Formula  Space group  Theory  Remark  Result
O3 Rh1 Sr1  Imma  PET-OMat-S (machine-learned potential)  -  volume of the conventional unit cell (20 atoms) 249.5 Å³
Co3 Pd4  C2/m  DFT-r2SCAN  -  volume of the conventional unit cell 189.3 Å³; number of atoms in the cell 14
Co1 La1 Si1  P4/nmm  r2SCAN+rVV10  -  volume of the conventional unit cell 118.3 Å³; number of formula units Z 2
Ca1 In2 Pt4 Sn1  R-3m  PET-OMat-S (machine-learned potential)  doubtful: it relaxed to a cell whose proportions differ from the given one's by over 8%  volume of the conventional unit cell (hexagonal axes) 472.2 Å³; number of formula units Z 3